formula	space group	system	theory	remark	number of unpaired electrons in the 0 charge state	number of unpaired electrons in the -1 charge state
CuPdSbS3	P212121	Sn on Sb's site	r²SCAN with HSE06 band edges	further charges may be stable	1	0.00